DFT results

In-Ga-Bi compound In8GaBi2 (Immm, orthorhombic), (001) face, 8.1-Å-thick slab by PBEsol -> density of states within about 0.2 eV of the Fermi energy 0.620 states/eV per atom
Mo-Ni compound MoNi4 (I4/m, tetragonal), (101) face, 6.0-Å-thick slab by r²SCAN -> density of states within about 0.2 eV of the Fermi energy 1.238 states/eV per atom
Ag2Ni3In (R-3m) by r²SCAN+rVV10 -> density of states within about 0.2 eV of the Fermi energy 0.733 states/eV per atom
Co-Cu compound CoCu (P3m1, trigonal) by optB88-vdW -> density of states within about 0.2 eV of the Fermi energy 0.662 states/eV per atom, mean carrier speed at the Fermi energy 3.982 10⁵ m/s, spin polarization ratio near the Fermi energy -50.04 %, maximum spin magnetic moment on a single atom 1.519 μB
titanium vanadium palladium silicide (TiVPd2Si4) (P4/mmm, tetragonal) by PBEsol -> density of states within about 0.2 eV of the Fermi energy 0.610 states/eV per atom
Sr-Ca-Zn-Ga compound SrCa2Zn2Ga2 (R-3m, rhombohedral) by PBEsol -> density of states within about 0.2 eV of the Fermi energy 0.397 states/eV per atom, G_VRH 26.21 GPa, Young's modulus E in the Hill approximation 62.86 GPa, elastic stiffness constant C11 93.87 GPa, elastic stiffness constant C12 21.64 GPa, elastic stiffness constant C13 21.96 GPa
zirconium titanium arsenide (ZrTiAs2) (P-3m1, trigonal) by r²SCAN -> density of states within about 0.2 eV of the Fermi energy 0.683 states/eV per atom
2H-TaS2 (P63/mmc) by rVV10 -> density of states within about 0.2 eV of the Fermi energy 0.825 states/eV per atom, ΔE relative to P42/mnm -129.8 meV/atom